Computed values

HSE06 + spin-orbit coupling gives electrons in YIn3S6 [P21/m] a maximum power factor per unit relaxation time (PF/τ) for Seebeck magnitudes ≥ 100 μV/K at 300 K of 1.8 ×10¹⁰ W/(m K² s).
r²SCAN + spin-orbit coupling predicts that free carriers (electrons) in β-tellurium dioxide has a largest ratio of power factor to scattering time at 300 K of 3.5 ×10¹⁰ W/(m K² s), a largest ratio of power factor to scattering time at 600 K of 9.2 ×10¹⁰ W/(m K² s) and a largest ratio of power factor to scattering time at 900 K of 15 ×10¹⁰ W/(m K² s).